DFT results

1. La3AlGe3 (Imm2): r2SCAN meta-GGA formation energy -0.85 eV per atom
2. CaAgSb (P-62m): r2SCAN meta-GGA formation energy -0.81 eV per atom
3. Fr2CrCl5·4H2O (C2/c): r2SCAN+U formation energy -1.43 eV per atom
4. BaAl2TiO6 (R-3), ordered R-3 structure with 33% unlike-atom pairs: HSE06 hybrid DFT formation energy -3.12 eV per atom
5. Rb2CaVCl6 (Fm-3m): r2SCAN+U+rVV10 formation energy -2.23 eV per atom
6. Rb2Li2Mg3H4F6 (I4/mmm): r2SCAN+rVV10 formation energy -2.25 eV per atom
7. Bi4O3(BO3)2 (P21/c): r2SCAN+D3 formation energy -1.80 eV per atom
8. RbSbO2 (C2/c): r2SCAN+rVV10 formation energy -1.68 eV per atom
9. PtCu (P4/nmm): DFT (PBEsol) formation energy -0.08 eV per atom
10. Ca15OsO16 (Cmmm): r2SCAN meta-GGA formation energy -2.99 eV per atom
11. In6AlAs6Bi (R3m): PBEsol+D3(BJ) (remark: doubtful: it includes the strain energy of another functional's geometry) formation energy -0.10 eV per atom
12. Ti4Pd2N (Fd-3m): r2SCAN meta-GGA formation energy -0.94 eV per atom
13. SrCaRh2Zn (Imm2): DFT-LDA (remark: doubtful: it includes the strain energy of another functional's geometry) formation energy -0.37 eV per atom
14. Mg3SnS4 (P4/mmm): PET-OMat-S (machine-learned potential) formation energy -1.09 eV per atom
15. Er2TeSe2 (Immm): r2SCAN+rVV10 formation energy -1.98 eV per atom
16. scacchite (manganese dichloride): r2SCAN+U+rVV10 formation energy -1.64 eV per atom [measured: formation enthalpy -481.3 kJ/mol, or -1.663 eV/atom (298 K)]
17. NbGe (P213): r2SCAN meta-GGA formation energy -0.39 eV per atom
18. cuprite dicopper oxide, spin-restricted: r2SCAN+U formation energy -0.54 eV per atom [measured: Cu2O (cuprite, Pn-3m): formation enthalpy -168.6 kJ/mol (298 K)]
19. InGa3AsSb3 (Amm2): DFT (PBEsol) formation energy -0.13 eV per atom
20. chalcopyrite silver aluminium telluride: SCAN formation energy -0.39 eV per atom
21. Sr2AuAl (P21/m): r2SCAN meta-GGA formation energy -0.51 eV per atom
22. Na2CdSnS4 (I-4): DFT (PBEsol) formation energy -0.79 eV per atom
23. Mg2CdSe2Te (Cmc21): DFT-LDA (remark: doubtful: the cell isn't fully relaxed) formation energy -0.86 eV per atom
24. ErGa7 (Fm-3m): r2SCAN meta-GGA formation energy -0.15 eV per atom